| Crystal | Space group | Functional | Result |
|---|---|---|---|
| CoPt | Pm-3m | SevenNet-l3i5 (machine-learned potential) | cell volume V 27.21 Å³; number of formula units Z 1 |
| W$_{4}$NbTa$_{4}$ | I4/mmm, tetragonal | r²SCAN | unit cell volume 304.6 Å³; number of formula units Z 2 |
| TiW$_{3}$C$_{4}$ | Pmm2, orthorhombic | BEEF-vdW | unit cell volume (8 atoms) 84.73 Å³ |
| sulvanite-type TaCu$_{3}$Te$_{4}$ | - | r²SCAN | conventional cell volume 211.8 Å³; number of formula units Z 1 |
| In$_{2}$V$_{3}$TiGe$_{2}$ | P3m1, trigonal | GGA-PBEsol | cell volume V 138.3 Å³; number of atoms in the cell 8 |
| RuOsSi4 | Cmce | r²SCAN | conventional cell volume (48 atoms) 672.5 Å³; volume per atom 14.01 Å³ |
| Mn$_{2}$CuPbCl$_{8}$ | Cmmm, orthorhombic | r2SCAN+U+rVV10 | cell volume V (Z = 2) 584.2 Å³; volume per atom 24.34 Å³ |
| Ru2CoNiAl4 | R-3m | GGA-PBE | unit cell volume (hexagonal axes) 304.7 Å³; number of formula units Z 3 |
| VMoS$_{4}$ | P$\bar{6}$m2, hexagonal | PBE+D3(BJ) | unit-cell volume 101.1 Å³; number of formula units Z 1; volume per atom 16.85 Å³ |
| In3GaAs3Sb | Amm2 | MACE-MPA-0 (machine-learned potential) | unit cell volume (16 atoms) 479.0 Å³; volume per atom 29.93 Å³ |
| ReMnNb$_{10}$ | I4/mmm, tetragonal | GGA-PBEsol | unit cell volume 399.4 Å³; number of atoms in the cell 24 |
| CuInO | Cmme, orthorhombic | MACE-MPA-0 (machine-learned potential) | conventional cell volume (Z = 4) 212.0 Å³ |
| B1 ZrN | - | GGA-PBEsol | conventional cell volume 94.29 Å³; number of atoms in the cell 8 |
| InAlN$_{2}$ | R3m, rhombohedral | GGA-PBEsol | volume of the conventional unit cell (hexagonal axes) 154.7 Å³; number of formula units Z 3 |
| CrAu5 | Cm | r²SCAN | cell volume V 207.0 Å³; number of formula units Z 2 |
| Ir$_{8}$TiNi$_{7}$La$_{16}$O$_{48}$ | P$\bar{1}$, triclinic | r2SCAN+U | cell volume 994.4 Å³; number of atoms in the cell 80; volume per atom 12.43 Å³ |
| Nb$_{4}$Zr$_{4}$SiGe$_{3}$ | I4mm, tetragonal | r²SCAN | unit cell volume (24 atoms) 445.8 Å³; volume per atom 18.58 Å³ |
| GaInAg$_{2}$Te$_{2}$Se$_{2}$ | C2, monoclinic | HSE06+D3 | volume of the conventional unit cell 447.8 Å³; number of formula units Z 2; volume per atom 27.99 Å³ |
| In2V2O7 | C2 | r2SCAN+U | conventional cell volume 351.6 Å³; number of formula units Z 2 |
| rock-salt HfN | Fm$\bar{3}$m, cubic | revTPSS | volume of the conventional unit cell (8 atoms) 91.80 Å³ |
| BaAg2SiS3Se | Cmc21 | MACE-MPA-0 (machine-learned potential) | unit cell volume (32 atoms) 776.8 Å³ |
| YAlBN3 | P3m1 | MACE-MPA-0 (machine-learned potential) | unit cell volume 68.20 Å³; number of atoms in the cell 6 |
| L12 Ni$_{3}$Fe | - | RPBE | volume of the conventional unit cell (Z = 1) 45.84 Å³ |
| Pt$_{4}$Ni$_{3}$Al | I4/mmm, tetragonal | HSEsol | unit cell volume 212.1 Å³; number of atoms in the cell 16; volume per atom 13.25 Å³ |
| GaHgIr$_{2}$ | Fm$\bar{3}$m, cubic | PET-OMAD-S (machine-learned potential) | unit cell volume (Z = 4) 244.9 Å³ |
| ZnPtZr$_{6}$ | Pm$\bar{3}$, cubic | MACE-MPA-0 (machine-learned potential) | unit cell volume (Z = 1) 162.7 Å³ |
| Ir$_{2}$SnO$_{6}$ | C2/m, monoclinic | r2SCAN+rVV10 | volume of the unit cell 196.7 Å³; number of formula units Z 2 |
| MgBa$_{2}$F$_{6}$ | I4/mmm, tetragonal | r²SCAN | conventional cell volume (18 atoms) 266.6 Å³; volume per atom 14.81 Å³ |
| BaPu2F8 | P-1 | r²SCAN | conventional cell volume 169.9 Å³; number of formula units Z 1; volume per atom 15.45 Å³ |
| Ga$_{3}$NiZrHf | R3m, rhombohedral | HSE12s | unit cell volume (hexagonal axes) 289.1 Å³; number of formula units Z 3; volume per atom 16.06 Å³ |
| MgCu2HfTe4 | I-42m | TM | conventional cell volume 464.2 Å³; number of formula units Z 2; volume per atom 29.01 Å³ |
| SrSe$_{4}$ | Cmmm, orthorhombic | MACE-MPA-0 (machine-learned potential) | unit cell volume 308.6 Å³; number of formula units Z 2 |